First-principles data

With r2SCAN, we obtain for MgSb$_2$Se$_2$S$_2$ (space group #12) a unit cell volume (Z = 2) of 393.5 Å³ and a volume per atom of 28.11 Å³. Calculations on Cu$_2$MgSiSe$_3$S (space group #8) with HSE06 yield a volume of the conventional unit cell (16 atoms) of 341.6 Å³ and a volume per atom of 21.35 Å³. With PBE, we obtain for ideal β-cristobalite SiO$_2$ a unit cell volume of 416.0 Å³ and a number of atoms in the cell of 24. With r2SCAN, we obtain for HfTiZr$_2$Si$_4$O$_{16}$ (space group #5) a cell volume V of 459.5 Å³ and a number of formula units Z of 2. With LDA, we obtain for GaAs$_2$ (space group #205) a cell volume (12 atoms) of 236.2 Å³ and a volume per atom of 19.69 Å³. Calculations on Cu$_3$CrF$_8$ (space group #5) with r²SCAN+U yield a unit cell volume of 310.1 Å³ and a number of atoms in the cell of 24. Calculations on Pd$_5$Ge$_7$ (space group #107) with HSE06 yield a unit-cell volume of 414.3 Å³ and a number of atoms in the cell of 24. With PBEsol, we obtain for vacancy-ordered double perovskite Cs$_2$WCl$_6$ a conventional cell volume of 1041 Å³ and a number of formula units Z of 4. With PET-OMat-S (machine-learned potential), we obtain for W$_3$Pd (space group #223) a volume of the unit cell (8 atoms) of 127.5 Å³. Calculations on KHf$_2$PbO$_6$ (space group #15) with MACE-MPA-0 (machine-learned potential) yield a unit-cell volume (40 atoms) of 722.8 Å³. With SevenNet-0 (machine-learned potential), we obtain for BiInO$_3$ (space group #155) a cell volume (hexagonal axes, 30 atoms) of 453.0 Å³ and a volume per atom of 15.10 Å³. With r²SCAN+U, we obtain for Cs3FeF5 (space group C2/c) a volume of the unit cell of 826.6 Å³ and a number of atoms in the cell of 36. Calculations on HfTa$_2$NbC$_4$ (space group #65) with PET-OMat-S (machine-learned potential) yield a cell volume of 184.8 Å³ and a number of atoms in the cell of 16. With r²SCAN+rVV10, we obtain for Ga4SnSb2Te (space group I-42m) a unit cell volume (Z = 2) of 463.0 Å³. Calculations on NaCa$_2$Fe$_2$N$_3$ (space group #9) with r2SCAN yield a unit-cell volume (32 atoms) of 471.4 Å³. Calculations on Pb2HfTiO6 (space group P4mm) with LDA+U yield a conventional cell volume of 129.0 Å³, a number of formula units Z of 1 and a volume per atom of 12.90 Å³. With r2SCAN, we obtain for AgCu2Al (space group I-4m2) a conventional cell volume (Z = 2) of 108.8 Å³ and a volume per atom of 13.60 Å³. With r2SCAN, we obtain for Sc4Al3N7 (space group R3m) a conventional cell volume (hexagonal axes, 42 atoms) of 421.7 Å³. Calculations on Ti2W2Co2NiPt (space group Cmmm) with PBEsol yield a volume of the unit cell (16 atoms) of 211.8 Å³. Calculations on NaMg$_2$AlS$_4$ (space group #8) with r²SCAN+rVV10 yield a unit cell volume (16 atoms) of 279.2 Å³. Calculations on Li3Cu (space group Fm-3m) with r2SCAN yield a unit-cell volume of 241.6 Å³, a number of formula units Z of 4 and a volume per atom of 15.10 Å³. With r2SCAN, we obtain for Cu2Sb-type MnFeAs a unit cell volume (Z = 2) of 87.78 Å³ and a volume per atom of 14.63 Å³. With HSE06, we obtain for In$_4$NPAs$_2$ (space group #82) a volume of the unit cell of 380.0 Å³ and a number of formula units Z of 2. Calculations on ZrSiC$_2$ (space group #186) with PBEsol yield a volume of the unit cell of 104.8 Å³ and a number of formula units Z of 2.